First-principles data

| Formula | Symmetry | Theory | Remark | Result |
|---|---|---|---|---|
| Ag$_{5}$F$_{4}$Br | #87 | r2SCAN | - | unit cell volume 327.3 Å³; number of formula units Z 2; volume per atom 16.37 Å³ |
| LaBe2N2 | I4/mcm | r2SCAN+rVV10 | - | cell volume V (20 atoms) 235.6 Å³ |
| TaNb | #129 | PBEsol | - | conventional cell volume 140.7 Å³; number of formula units Z 4; volume per atom 17.59 Å³ |
| ZrSnGeSiO$_{8}$ | #44 | rigid-ion Morse (force field) | - | cell volume (Z = 2) 256.7 Å³ |
| LaCuSn | P63mc | PBEsol | - | volume of the conventional unit cell (Z = 2) 142.1 Å³ |
| yttrium sesquioxide | #60 | PBEsol | - | unit-cell volume 276.6 Å³; number of atoms in the cell 20 |
| LaZnGa$_{2}$AlP$_{4}$O | #156 | HSE06 | - | cell volume V (Z = 1) 199.0 Å³ |
| Zr$_{5}$PS$_{4}$ | #71 | r2SCAN | - | conventional cell volume (Z = 2) 364.8 Å³; volume per atom 18.24 Å³ |
| C2H9N4O4P | Cc | rVV10 | doubtful: the cell isn't fully relaxed | cell volume V (Z = 4) 723.6 Å³ |
| bcc gold | - | LDA | - | conventional cell volume 33.64 Å³; number of atoms in the cell 2; volume per atom 16.82 Å³ |
| In$_{2}$NAs | #115 | PW91 | - | unit-cell volume 87.94 Å³; number of atoms in the cell 4 |
| LiKPdH2 | I4mm | PBEsol | - | unit-cell volume 157.3 Å³; number of formula units Z 2 |